Computed values

stannite GaZn2CuSe4 (space group I-42m), neutral Se vacancy by r2SCAN+rVV10 -> net moment change per monovacancy (ΔM_vac) 0.00 Bohr magnetons
cesium cobalt fluoride (Cs3CoF5) (space group P-43m) by DFT-r2SCAN -> shear modulus G 7 GPa, E 19 GPa
scandium zirconium aluminum silicide (Sc4ZrAlSi4) (space group Cmcm) by DFT-PBE -> crystallographic density Dx 3.66 g/cm³, signed distance to the hull of all other phases (positive above) 53 meV atom⁻¹, crystal binding energy relative to isolated atoms 5.18 eV/atom, electronic DOS g(EF) 0.66 per eV per atom
BeCN2 (space group Pbcm) by DFT-r2SCAN -> formation enthalpy -0.6 eV/atom
Ti2RbOTe2 (space group P4/mmm) by r2SCAN+rVV10 -> shear modulus G 33 GPa, E 80 GPa
Bi2O2(C4O4) (space group C2/m) by r2SCAN, of the electrons alone, at long wavelengths -> Δn 0.483, optical index n 2.260
intermetallic Yb2Bi (space group P6_3/mmc) by DFT-r2SCAN -> magnetization M 0.0 Bohr magnetons per atom
beta-Na2S2 (space group P63/mmc) by DD-RSH-CAM -> offset of the lowest direct gap above the band gap calculated with DD-RSH-CAM 0.00 eV
cesium indium selenide (CsInSe2) (space group I4/mcm) by DFT-PBEsol (remark: without LO-TO splitting) -> highest Γ-point phonon frequency 224 cm-1
CuSe3Br (space group Pmna) by HSEsol -> computed Eg^dir 2.16 eV, crystallographic density Dx 5.09 g/cm³, signed distance to the hull of all other phases (positive above) 2 meV atom⁻¹
indium hafnium oxide (In2Hf2O7) (space group C2/m), (010) facet, 9.0 Å thick film by HSE06@PBE -> computed minimum direct band gap 4.519 eV
Ba2UO4Se2 (space group C2/m) by DFT-r2SCAN (remark: the magnetic order is undecided) -> magnetization M 0.0 Bohr magnetons per atom